Calculations on the cubic PdCu3Al8 (100) surface (Pm-3m, No. 221) with r²SCAN yield a specific surface energy of 1.68 J/m².

Calculations on the monoclinic Ni2GeSi (111) surface (P2_1/m, No. 11) (spin-unpolarized) with r²SCAN yield a specific surface energy of 1.55 J/m².

With r²SCAN, we obtain for the (100) surface of ScZr3C4 (Pm-3m) a specific surface energy of 1.70 J/m².

With PBEsol, we obtain for the hexagonal scandium polonide (10-10) surface (P6_3/mmc, No. 194) a specific surface energy of 0.61 J/m².

Calculations on the tetragonal BaSr3Ga2Nb2O12 (001) surface (P4_2/mcm, No. 132) with r²SCAN yield a specific surface energy of 1.25 J/m².

With r2SCAN+rVV10, we obtain for the tetragonal V4Ru4Ni5 (100) surface (I4/m, No. 87) (film 9.2 angstroms in thickness) a specific surface energy of 3.34 J/m².

Calculations on the (001) surface of WSi (P4/nmm) (11.2 Å film) with PBEsol yield a specific surface energy of 4.39 J/m².

With HSE06, we obtain for the orthorhombic BeZn2S3 (010) surface (Imm2, No. 44) (film 16.5 angstroms in thickness) a specific surface energy of 0.51 J/m².

With LDA, we obtain for the (10-10) surface of CaMgPt2Al2 (P-3m1) (3.8 Å film) (remark: doubtful: it includes the strain energy of another functional's geometry) a specific surface energy of 1.79 J/m².

With r2SCAN+rVV10, we obtain for the trigonal SnReCl6 (11-26) surface (P-31c, No. 163) a specific surface energy of 0.14 J/m².

With N12, we obtain for the tetragonal Sr5AgZn4 (110) surface (P4/mmm, No. 123) (film 5.4 angstroms in thickness) (remark: doubtful: it includes the strain energy of another functional's geometry) a specific surface energy of 0.54 J/m².

With r²SCAN, we obtain for the orthorhombic Sr4RhTaO8 (021) surface (Cmmm, No. 65) (terminated by a half-occupied layer of Rh over O) a specific surface energy of 1.43 J/m².

With r²SCAN, we obtain for the double perovskite La2MnTiO6 (10-1) surface a specific surface energy of 1.16 J/m².

With r2SCAN+rVV10, we obtain for the monoclinic Sr2C3 (11-1) surface (C2/m, No. 12) a specific surface energy of 0.82 J/m².

With r²SCAN, we obtain for the cubic Cs2LiScF6 (110) surface (Fm-3m, No. 225) (remark: perhaps lowered by a distortion) a specific surface energy of 0.31 J/m².

Calculations on the (107) surface of BaSrCaH4Cl2 (P4/nmm) with r²SCAN yield a specific surface energy of 0.46 J/m².

With r²SCAN, we obtain for the monoclinic Ag2Au3Ga2 (101) surface (C2/m, No. 12) (terminated by Ga over AgAu) a specific surface energy of 0.90 J/m².

Calculations on the trigonal CaSn2Te3 (11-20) surface (P-3m1, No. 164) (film 11.1 angstroms in thickness) with MACE-MPA-0 (machine-learned potential) yield a specific surface energy of 0.36 J/m².

With HSE06, we obtain for the tetragonal Co8Sn (100) surface (I4/mmm, No. 139) (film 11.3 angstroms in thickness) (remark: doubtful: it includes the strain energy of another functional's geometry) a specific surface energy of 1.84 J/m².

With r²SCAN, we obtain for the orthorhombic CaAu4Si2 (110) surface (Cmmm, No. 65) (terminated by a half-occupied layer of Ca over Au) a specific surface energy of 0.98 J/m².

Calculations on the orthorhombic K3NbO2S2 (110) surface (Fmm2, No. 42) (film 6.9 angstroms in thickness) with HISS (remark: doubtful: it includes the strain energy of another functional's geometry) yield a specific surface energy of 0.27 J/m².

Calculations on the tetragonal Sr6Bi3O2 (101) surface (I4/mmm, No. 139) (terminated by Sr over O) with r2SCAN+rVV10 yield a specific surface energy of 0.66 J/m².

Calculations on the alpha-pentatantalum trisilicide (101) surface with r²SCAN yield a specific surface energy of 2.34 J/m².

Calculations on the tetragonal Li2HgSnSe4 (101) surface (I-42m, No. 121) with r²SCAN yield a specific surface energy of 0.36 J/m².